{"formula": "orthorhombic BaErCuSe3", "sg": "Cmcm, orthorhombic", "xc": "DFT-r2SCAN", "Frohlich mass (hole) [mₑ]": 0.63, "electron Fröhlich mass [mₑ]": 0.58}
{"formula": "tetragonal iron trialuminide", "sg": "P42/mnm, tetragonal", "xc": "DFT-r2SCAN", "Frohlich mass (hole) [mₑ]": 0.65, "electron Fröhlich mass [mₑ]": 1.0}
{"formula": "cubic ordered Mg0.25Zn0.75Se", "sg": "P-43m, cubic", "xc": "DFT-r2SCAN", "Frohlich mass (hole) [mₑ]": 0.78, "electron Fröhlich mass [mₑ]": 0.15}
{"formula": "ZrSe3", "sg": "P21/m", "xc": "DFT-r2SCAN", "Frohlich mass (hole) [mₑ]": 0.82, "electron Fröhlich mass [mₑ]": 0.75}
{"formula": "monoclinic Rb6AlSb3", "sg": "P21/m, monoclinic", "xc": "DFT-r2SCAN", "remark": "The slope is steeper than 3 meV/K, far beyond any that we have tested, so it's doubtful; By 300 K the gap moves by over half of itself, which is too much for a theory of second order", "Frohlich mass (hole) [mₑ]": 1.5, "electron Fröhlich mass [mₑ]": 0.24}
{"formula": "tetragonal ordered Mg0.2Cd0.8O", "sg": "I-4, tetragonal", "xc": "DFT-r2SCAN", "Frohlich mass (hole) [mₑ]": 2.2, "electron Fröhlich mass [mₑ]": 0.16}
{"formula": "In2S3", "sg": "R-3c", "xc": "DFT-r2SCAN", "Frohlich mass (hole) [mₑ]": 0.87, "electron Fröhlich mass [mₑ]": 0.10}